{"compound": "MgS (magnesium sulphide)", "space_group": "F4̄3m", "method": "PET-OMAD-S (machine-learned potential)", "unit cell volume [Å³]": 180.4, "number of formula units Z": 4, "volume per atom [Å³]": 22.54}
{"compound": "Ca₄(SH)(OH)₇", "space_group": "P3m1", "method": "r2SCAN+rVV10", "cell volume [Å³]": 236.8, "number of formula units Z": 1}
{"compound": "MnCoPtZn", "space_group": "F-43m", "method": "r2SCAN", "cell volume [Å³]": 216.6, "number of atoms in the cell": 16}
{"compound": "CaCN₂ (calcium cyanamide)", "space_group": "P6₃/mmc", "method": "LDA", "conventional cell volume [Å³]": 109.5, "number of formula units Z": 2}
{"compound": "Ir₂AgCu₄ intermetallic", "space_group": "R3m", "method": "PBEsol", "volume of the unit cell (hexagonal axes) [Å³]": 274.5, "number of atoms in the cell": 21, "volume per atom [Å³]": 13.07}
{"compound": "Mg4ZnS5", "space_group": "I-4m2", "method": "PBEsol", "unit-cell volume [Å³]": 436.8, "number of formula units Z": 2}
{"compound": "Cs₂PbH₄ (cesium lead hydride)", "space_group": "I4/mmm", "method": "revTPSS", "volume of the unit cell (14 atoms) [Å³]": 339.8, "volume per atom [Å³]": 24.27}
{"compound": "TaNbSn₄ intermetallic", "space_group": "I422", "method": "HSE06", "unit cell volume [Å³]": 265.6, "number of formula units Z": 2}